Calculated properties

| Crystal | Symmetry | System | Method | Remark | Result |
|---|---|---|---|---|---|
| TiO2(B) | - | C incorporated on the O sublattice (CO), site 4i at 0.26 0 0.15, in the growth that favours it most | r2SCAN with HSE06 band edges | further charges may be stable | formation energy with Fermi level at valence band top (charge 0) 4.49 eV; formation energy with Fermi level at valence band top (charge -1) 7.40 eV; formation energy with Fermi level at valence band top (charge -2) 9.91 eV |
| Cs3TlF4 | R3m | -1% biaxial strain in the (0001) plane | DFT (PBEsol) | - | lowest optical phonon at the zone centre (negative if imaginary) 35.42 cm⁻¹ |
| In2Al4As3PSb2 | C2 | - | PET-MAD-S 1.6 (machine-learned potential) | - | volume 26.2 Å³ per atom |
| Ta-Ru-Ga compound Ta2Ru3Ga | P4/mmm, #123 | - | r2SCAN meta-GGA | - | states at the Fermi level 0.60 per eV per atom |